Calculated properties

| Compound | Space group | System | Functional | Remark | Result |
|---|---|---|---|---|---|
| Sc3Ru2Pt | P4/mmm | - | DFT (PBEsol) | - | formation energy -0.80 eV per atom |
| La2Ir3Ge5 | Ibam | - | r2SCAN meta-GGA | - | colour CIELAB (L*) 72; colour CIELAB (a*) 0.00; colour CIELAB (b*) 0.00; colour CIELAB (C*) 0.00 |
| Zn2GeS4 | I-42m | for T = 600 K | r2SCAN meta-GGA | - | frequency below which heat is carried in 100 nm grains (50%) 56 cm-1; frequency below which heat is carried in 100 nm grains (90%) 88 cm-1 |
| Rb2O2 (rubidium peroxide) | Immm | negative charge carriers (e⁻) | r2SCAN + SOC | - | Seebeck coefficient at 300 K (doping 1e+18 per cm³) -508 μV/K; Seebeck coefficient at 300 K (doping 1e+19 per cm³) -312 μV/K; Seebeck coefficient at 300 K (doping 1e+20 per cm³) -135 μV/K; Seebeck coefficient at 300 K (doping 1e+21 per cm³) -32 μV/K |
| Ca2CrVO6 | P21/c | - | r2SCAN+U | - | elastic constant (C44) 121 GPa; elastic constant (C55) 110 GPa; elastic constant (C66) 110 GPa; elastic constant (C15) 1.8 GPa; elastic constant (C25) 4.5 GPa; elastic constant (C35) -8.7 GPa |
| TiP4O12 | C2/c | - | r2SCAN meta-GGA | - | elastic constant (C46) 7.5 GPa |
| KNaWF6 | P-31c | - | r2SCAN+U shifted to the HSE06 gap | - | calculated onset above band gap 4.04 eV; onset of direct absorption at 10 per μm 6.46 eV; direct absorption at 589 nm 0.013 per μm; efficiency of an ideal solar cell 0.5 μm thick by direct absorption 0.2 % |
| CaZr2TeO8 | Cmmm | zirconium-site vacancy, growth conditions giving the lowest defect formation energy | r2SCAN with HSE06 band edges | - | formation energy with Fermi level in mid gap 5.32 eV |
| Ca4Sc6O13 | I-43m | - | HSE12s | - | volume 17.8 Å³ per atom |
| Al5Ge | Cmmm | - | r2SCAN meta-GGA | - | superconducting gap 0.66 meV; gap spread 44 %; London penetration depth 24 nm; coherence length 260 nm; Sommerfeld coefficient with phonon enhancement 8.9 mJ/(K² mol of formula units); states of both spins at Fermi level 0.37 per eV per atom |
| GdPt2Si2 | P4/nmm | - | r2SCAN meta-GGA | - | shear modulus 45.7 GPa; Young's modulus 126 GPa; Poisson ratio 0.37; density 11.6 g/cm³; hydrostatic bulk modulus 163 GPa; universal anisotropy index 2.5 |
| YInI6 | C2 | - | HSE06 hybrid DFT | - | calculated least direct gap 2.53 eV; calculated band gap with spin-orbit coupling 2.10 eV; calculated least direct gap with spin-orbit coupling 2.21 eV |
| YAuGeS3 | Pnma | for T = 300 K | r2SCAN meta-GGA | - | cubic forces at classical thermal displacements percent of harmonic 21; four phonon percent of heat carrying phonons scattering 24; tunnelling percent of conductivity 36 |
| Na2SbAsSe4 | P1 | - | HSE06 hybrid DFT | - | calculated least direct gap 1.57 eV |
| Fe2Pt | - | (001) film, about 11 Å thick, with Cu for the outermost Fe | r2SCAN meta-GGA | - | net magnetic moment 1.68 μB per atom |
| ordered Cs0.25Li0.75TaO3 | Im-3 | - | r2SCAN meta-GGA | - | volume 11.6 Å³ per atom |
| Mg6CuGa2 | P-62m | - | r2SCAN meta-GGA | metallic, and in good metals electrons carry most of the heat | bulk over shear modulus 1.72; longitudinal sound speed 5.30 km/s; transverse sound speed 3.04 km/s; mean sound speed 3.37 km/s; Debye temperature 376 K; minimum lattice thermal conductivity 0.89 W/(m K) |
| SrWN3 | P1 | - | r2SCAN meta-GGA | signs depend on the cell's orientation | piezoelectric strain coefficient (d11) -5.2 pC/N; piezoelectric strain coefficient (d12) 4.8 pC/N; piezoelectric strain coefficient (d13) -2.4 pC/N; piezoelectric strain coefficient (d14) 5.6 pC/N; piezoelectric strain coefficient (d15) 12.8 pC/N; piezoelectric strain coefficient (d16) -15.9 pC/N |
| RbGaGeS4 | P21 | - | r2SCAN+rVV10 | - | mean Bader basin volume (Rb) 28.9 Å³; mean Bader basin volume (Ga) 12.4 Å³; mean Bader basin volume (Ge) 12.7 Å³; mean Bader basin volume (S) 33.5 Å³ |
| ordered ZrPdCuIn0.5Al0.5 | P-4m2 | - | r2SCAN meta-GGA | - | reflectance (450 nm) 39 %; reflectance (550 nm) 39 %; reflectance (633 nm) 47 %; reflectance (650 nm) 49 % |
| Dy2MgTiO6 | P21/c | - | r2SCAN meta-GGA | - | formation energy -3.62 eV per atom |
| La2RhPt3Sb4 | P-4m2 | - | r2SCAN meta-GGA | - | electrons per atom (filled shells, Pt 5d) 9.1; band centre from the Fermi level (filled shells, Pt 5d) -3.90 eV; electrons per atom (filled shells, Sb 5s) 1.6; band centre from the Fermi level (filled shells, Sb 5s) -10.12 eV; electrons per atom (filled shells, Sb 5p) 3.3; band centre from the Fermi level (filled shells, Sb 5p) -4.08 eV |
| Ho2ZrS5 | Pnma | - | r2SCAN meta-GGA | - | mean Bader charge (Ho) 1.97 e; mean Bader charge (Zr) 2.18 e; mean Bader charge (S) -1.23 e |
| Zn3BeTe4 | I-42m | for T = 600 K | r2SCAN+rVV10 | - | lattice thermal conductivity 7.0 W/(m K); isotopically pure lattice thermal conductivity 7.2 W/(m K); lattice thermal conductivity in 100 nm grains 3.2 W/(m K); lattice thermal diffusivity 4.6 mm²/s; isochoric heat capacity 1.53 MJ/(m³ K); heat capacity weighted anharmonic linewidth percent of frequency 2.3 |